Within DFT-HSE06, zirconium niobium cobalt germanide (ZrNb2Co4Ge4) (Immm, no. 71) is found to have a unit-cell volume (22 atoms) of 305.2 Å³ and a volume per atom of 13.88 Å³. barium lanthanum neptunium oxide (Ba2LaNpO6) (P21/c, no. 14) was studied in DFT-r2SCAN, where its volume of the unit cell (20 atoms) equals 349.6 Å³ and its volume per atom equals 17.48 Å³. Within DFT (LDA), Zn2SSe (P3m1, no. 156) is found to have a unit cell volume of 79.68 Å³ and a number of formula units Z of 1. Within r2SCAN+rVV10, mercury beryllium oxide (HgBeO2) (P42/mmc, no. 131) is found to have a unit-cell volume of 95.28 Å³ and a number of formula units Z of 2. BaCd3Te4 (P3121) was studied in r2SCAN+rVV10, where its cell volume V equals 894.5 Å³ and its number of formula units Z equals 3. Within PET-MAD-S 1.6+D3(BJ) (machine-learned potential), GeSbSe (C2/m, no. 12) is found to have a unit cell volume (Z = 4) of 334.4 Å³. Within r2SCAN+rVV10, Ba2SeF2 (I4/mmm) is found to have a unit-cell volume (10 atoms) of 239.8 Å³ and a volume per atom of 23.98 Å³. Within r2SCAN+D3(BJ), Ti2ZrS3Se3 (R3, no. 146) is found to have a cell volume (hexagonal axes, 27 atoms) of 585.1 Å³ and a volume per atom of 21.67 Å³. Within PET-OMat-S (machine-learned potential), intermetallic Ru2Co2Ni (I4mm, no. 107) is found to have a unit cell volume of 119.4 Å³ and a number of formula units Z of 2. Within DFT (LDA), cobalt nickel silicide (CoNiSi4) (P4/mmm, no. 123) is found to have a unit cell volume (Z = 1) of 74.22 Å³. Si5Ge2CSn2 (Cm) was studied in GFN1-xTB (tight binding), where its conventional cell volume (Z = 2) equals 424.2 Å³. intermetallic PtZn2Ag2 (Cm, no. 8) was studied in PET-OMAD-S (machine-learned potential), where its unit-cell volume equals 149.6 Å³ and its number of formula units Z equals 2.